{"compound": "Al3 In5 N4 P4", "space_group": "Cm", "method": "DFT-PBE", "remark": "doubtful: it includes the strain energy of another functional's geometry", "energy of mixing from Al2NP and In2NP in the R3m structure [meV/atom]": -4.873}